Computed values

Calculations on KSnH (P21/m) with BEEF-vdW yield a unit cell volume of 176.9 Å³ and a number of atoms in the cell of 6.
Calculations on Co₂NiSn₆ (P3̄m1) with PBE yield a volume of the conventional unit cell (9 atoms) of 181.9 Å³.
Calculations on LaBiFe₂O₆ (Pmn2₁) with r²SCAN yield a unit-cell volume (20 atoms) of 243.9 Å³.
Calculations on Li₂TlPO₄ (I4̄2m) with r2SCAN+D3(BJ) yield a cell volume V (16 atoms) of 198.2 Å³ and a volume per atom of 12.39 Å³.
With PBE, we obtain for Ba₂ZrPbO₆ (P4/mmm) a conventional cell volume (10 atoms) of 156.6 Å³.
With r2SCAN+U, we obtain for R-phase bismuth ferrite a cell volume V (hexagonal axes, Z = 6) of 375.9 Å³.
Calculations on rocksalt strontium polonide with r2SCAN+rVV10 yield a cell volume V of 316.0 Å³ and a number of formula units Z of 4.
With PBEsol, we obtain for δ′-niobium nitride a cell volume V of 41.70 Å³ and a number of atoms in the cell of 4.
With MACE-MPA-0+D3(BJ) (machine-learned potential), we obtain for CdPb₃Ta₄O₁₄ (R3̄m) a unit cell volume (hexagonal axes) of 914.1 Å³ and a number of formula units Z of 3.
With r²SCAN, we obtain for NbWO₅ (P1̄) a cell volume V (Z = 2) of 171.9 Å³ and a volume per atom of 12.28 Å³.
With AM05, we obtain for Ag₂SnSTe₂ (Cmc2₁) a unit cell volume (24 atoms) of 720.4 Å³ and a volume per atom of 30.02 Å³.
Calculations on Ra₃Ba₂Ge₃ (I4̄2m) with r²SCAN yield a cell volume of 1288 Å³ and a number of atoms in the cell of 32.
With MS0, we obtain for HgPbS (P3m1) a unit-cell volume of 86.25 Å³ and a number of atoms in the cell of 3.
Calculations on Os₃Ir (P6₃/mmc) with r²SCAN yield a unit cell volume of 112.3 Å³, a number of atoms in the cell of 8 and a volume per atom of 14.04 Å³.
With r²SCAN, we obtain for Hf5TaC6 (C2/m) a unit cell volume of 293.1 Å³ and a number of formula units Z of 2.
With rev-vdW-DF2, we obtain for Ti₆P₃Se₄S₂ (C2/m) a unit cell volume of 552.8 Å³ and a number of atoms in the cell of 30.